Calculated properties

r²SCAN+U run on triclinic Sr3Co2RuO9 (P1, #1) finished: C24 = -28.1 GPa, C25 = -0.5 GPa, C26 = -2.2 GPa, C34 = -13.3 GPa, C35 = -4.0 GPa, C36 = -0.6 GPa
RS-DDH run on cubic RbCaRhF6 (F-43m, #216) finished: calculated VBM–CBM gap = 6.9 eV